Simulation summary

Calculations on MoMn2O6 (space group P42/mnm) with r2SCAN+U yield a net magnetic moment of 8.00 μB/formula unit.

Calculations on GaZr2 (space group P63/mmc) with r2SCAN yield a net magnetic moment of 0.00 μB/formula unit.

With rev-vdW-DF2, we obtain for TaI2ClF6 (space group P21212) a net magnetic moment of 0.00 μB/formula unit.

With r2SCAN, we obtain for Ce2HSe2F (space group P-6m2) a net magnetic moment of 2.00 μB/formula unit.

Calculations on TcMoCl7 (space group C2/m) with r2SCAN+rVV10 yield a net magnetic moment of 0.00 μB/formula unit.

Calculations on PbFeO2F (space group Imma) with r2SCAN yield a net magnetic moment of 0.00 μB/formula unit.

Calculations on NaFeTiF6 (space group P321) with PBE+U (remark: another spin order may be lower) yield a net magnetic moment of 2.33 μB/formula unit.

With PBEsol, we obtain for Co3Se2 (space group Cmcm) (remark: another spin order may be lower) a net magnetic moment of 0.79 μB/formula unit.